Within r2SCAN+D3(BJ), AlCuTe₂ (space group I4̄2d) is found to have a volume of 27 Å³ per atom.
Fr2NpCl6 (space group Fm-3m) was studied in r2SCAN+U, where its site moments (Np) equals 2.87 μB.
tin replacing germanium or silicon at the interface of NiSi₀.₅Ge₀.₅(010) on Si₀.₅Ge₀.₅(001) (sheet concentration of 1.62×10¹⁴ atoms/cm²) was studied in HSE (remark: an idealized interface; the same calculation in r2SCAN failed its lab check), where its energy relative to the main interface site (in place of Si, in the interior of Si0.5Ge0.5) equals 0.37 eV, its energy relative to the main interface site (in place of Ge, in the third atomic layer of Si0.5Ge0.5) equals 0.31 eV, its energy relative to the main interface site (in place of Ge, in the first atomic layer of Si0.5Ge0.5) equals 0.00 eV and its energy relative to the main interface site (in place of Ge, in the interior of NiSi0.5Ge0.5) equals 0.33 eV.
Within PBEsol+D3(BJ), ordered ZnGeP₀.₅As₁.₅ (space group C2) is found to have a formation energy of -0.1 eV per atom.
Within r²SCAN, Sn₆V₆Zr (space group P6/mmm) is found to have a unscreened plasma energy of free electrons of 2.24 eV, a least unscreened plasma energy over polarisations of 2.08 eV, a lowest plasmon of 16.20 eV, a sunlight absorbed by an opaque piece of 47 %, a daylight through a 10 nm film of 25 % and a width of hyperbolic range of 0.00 eV.
BaZnIn2Sn (space group I4mm) was studied in PBEsol + SOC, where its resistivity at 300 K equals 30 μΩ cm.
Electron carriers in N₃Sr₂Ta (space group C2/c) was studied in r2SCAN + SOC, where its Seebeck coefficient at 300 K (doping 1e+18 per cm³) equals -660 μV/K, its Seebeck coefficient at 300 K (doping 1e+19 per cm³) equals -462 μV/K, its Seebeck coefficient at 300 K (doping 1e+20 per cm³) equals -269 μV/K and its Seebeck coefficient at 300 K (doping 1e+21 per cm³) equals -96 μV/K.
EuLuN₇Si₄ (space group P6₃mc) was studied in r²SCAN, where its nearest neighbours (Si–N) equals 1.70 Å, its nearest neighbours (Lu–N) equals 2.26 Å and its nearest neighbours (Eu–N) equals 2.90 Å.
K2TaCl6 (space group I4/mmm) was studied in r2SCAN+rVV10, where its hole mass (in the ab plane) equals 25 m_e.
Mo₃Pb (space group Pm3̄n) was studied in SG4, where its volume equals 17 Å³ per atom.
InRh₂Sc (space group P4/mmm) was studied in r²SCAN, where its shear modulus equals 72.1 GPa, its Young's modulus equals 189 GPa, its Poisson ratio equals 0.31, its density equals 9.31 g/cm³, its hydrostatic bulk modulus equals 164 GPa and its universal anisotropy index equals 0.36.
Within r²SCAN, tetragonal BCr is found to have a calculated band gap of 0.0 eV. Measurements on BCr (orthorhombic, Bf type, Cmcm) find a band gap of 0 eV (metallic, no gap).
HoLaS₄Tl₂ (space group P2/m) was studied in HSE (remark: 4f levels left out), where its calculated least direct gap equals 2.46 eV, its calculated band gap with spin-orbit coupling equals 2.05 eV and its calculated least direct gap with spin-orbit coupling equals 2.46 eV.
MnPd4Al3 (space group R-3m) was studied in r2SCAN+DMFT at 600 K with a fixed double counting, where its magnetic ions' share of the states at the poorer edge of the gap by DMFT, taken as 0 if there is no gap or a wide band sets it equals 0.00 %.
A C substitutional on O (CO) in AgInO₈S₂ (space group C2/m) (4i position, fractional coordinates 0.25, 0, 0.44) was studied in r2SCAN with HSE06 band edges, where its unpaired electrons (charge +2) equals 0.00, its unpaired electrons (charge +1) equals 1, its unpaired electrons (charge 0) equals 0.00, its unpaired electrons (charge -1) equals 1 and its unpaired electrons (charge -2) equals 0.00.
BiS₃Sr (space group P2₁2₁2₁) was studied in r2SCAN+rVV10, where its mean Bader basin volume (Sr) equals 18.4 Å³, its mean Bader basin volume (Bi) equals 22.9 Å³ and its mean Bader basin volume (S) equals 27.9 Å³.
Al₂MoNi₉ (space group P4/mmm) was studied in r²SCAN, where its elastic constant (C11) equals 306 GPa, its elastic constant (C12) equals 173 GPa, its elastic constant (C13) equals 180 GPa, its elastic constant (C33) equals 289 GPa, its elastic constant (C44) equals 150 GPa and its elastic constant (C66) equals 145 GPa.
Within HSE, Cs₂Se₃Zr (space group Cmcm) is found to have a lowest optical phonon at the zone centre (negative if imaginary) of 23.56 cm⁻¹.
CmSiBO₅ (space group P3₁) was studied in r²SCAN, where its electrons per atom (filled shells, B 2p) equals 1.1, its band centre from the valence band top (filled shells, B 2p) equals -6.34 eV, its electrons per atom (filled shells, O 2p) equals 5.0 and its band centre from the valence band top (filled shells, O 2p) equals -3.36 eV.
Within r2SCAN+rVV10, Pb₆PoS₅ (space group C2/m) is found to have a band centre from the valence band top (filled shells, S 3p) of -2.74 eV.
Within r2SCAN+U+rVV10, I₄PuTi (space group C2/m) is found to have a site moments (Pu) of 5.43 μB and a site moments (Ti) of 1.84 μB.
AmCs₅O₆ (space group C2/m) was studied in r²SCAN, where its formation energy equals -1.8 eV per atom.
Within r2SCAN + SOC, FeIn₂NiRh₄ (space group P4/mmm) is found to have a spin magnetisation of 0.63 T.
Within r2SCAN + SOC, ordered Ge₀.₄₃₇₅Si₀.₅₆₂₅ (space group Pm) (remark: The undoped crystal's own electrons and holes change the coefficient by 10 μV/K or more up to 10¹⁸ per cm³ at 600 K and up to 10¹⁹ at 900 K, and the second set's often at heavier doping and lower temperature too. Those values hang on the gap, and on giving electrons and holes the same relaxation time. r2SCAN usually makes a gap too narrow. HSE06 gives these bands a gap of 0.95 eV) is found to have a undoped Seebeck coefficient (third, 300 K) of -304 μV/K, a undoped Seebeck coefficient (third, 600 K) of -96 μV/K and a undoped Seebeck coefficient (third, 900 K) of -39 μV/K.